When Sc4Ir7Ge6 [Im-3m] is calculated with DFT-r2SCAN, the average volume per atom is 15.9 A^3/atom.